formula & symmetry & method & remark & total magnetization per formula unit [Bohr magnetons] \\
\hline
Ge2MnTe4 & R-3m & DFT (LDA) & other calculations of this phase find no net moment & 3.04 \\
ilmenite NiTiO3 & R-3 & DFT-PBE & in its own antiferromagnetic order & 0.00 \\
zirconium(IV) carbonate (Zr(CO$_3$)$_2$) & Amm2, no. 38 & r²SCAN+rVV10 & - & 0.00 \\
calcium nickel arsenide (Ca$_5$Ni$_2$As) & I4/mcm, no. 140 & DFT-r2SCAN & - & 0.00 \\
Ti3H7 & P-3m1 & DFT-r2SCAN & - & 0.00 \\
gallium(III) sulfide (Ga$_2$S$_3$) & P6$_1$22, no. 178 & HSEsol & - & 0.00 \\
yttrium indium nitride (YIn$_3$N$_4$) & P-3m1, no. 164 & DFT-r2SCAN & the magnetic order is undecided & 0.11 \\
CaTaFe$_4$ intermetallic & F-43m, no. 216 & rev-vdW-DF2 & another spin order may be lower & 5.73 \\
ThTc2B2 & Fddd & DFT-PBEsol & - & 0.00 \\
LiGeBO$_4$ & I-4, no. 82 & DFT-r2SCAN & - & 0.00 \\
calcium bromide chloride (CaBrCl) & F-43m, no. 216 & DFT-PBE & - & 0.00 \\
Ag$_2$CuSiO$_4$ & I-4, no. 82 & AM05 & another spin order may be lower & 0.68 \\
hexagonal barium hydride & P6$_3$/mmc, no. 194 & HSE06+D3 & - & 0.00 \\
Ti$_2$AlC MAX phase & - & r²SCAN+rVV10 & - & 0.00 \\
titanium aluminum arsenide (TiAlAs$_2$) & P-4m2, no. 115 & DFT-PBE & another spin order may be lower & 0.94 \\
LiIrBeSi & F-43m & DFT-PBE & - & 0.00 \\